First-principles data

formula	symmetry	functional	avg. Im ε_inter for λ from 800 to 2500 nm
barium copper silicide (Ba3Cu3Si2)	R-3m, #166	r²SCAN	14
Lu2Ir3Si5	Ibam	r²SCAN	32
intermetallic Pd3Ag2Au6	C2/m, #12	r²SCAN	32
V2RhAu	P4/mmm	r²SCAN	44
niobium gallium antimonide (Nb2GaSb3)	P-4m2, #115	r²SCAN	16
intermetallic Ba2ZnSn2	C2/m, #12	r²SCAN	15
Ti2S3	R-3	r²SCAN	20
ytterbium palladium antimonide (YbPdSb)	Pnma, #62	r²SCAN	20
HfPt2Au	P4/mmm	r²SCAN	8.9
indium tantalum niobium sulfide (In2Ta2NbS6)	R32, #155	r²SCAN	2.1
intermetallic TaV	P63/mmc, #194	r²SCAN	50
intermetallic ZrRuIr2	P4/mmm, #123	r²SCAN	45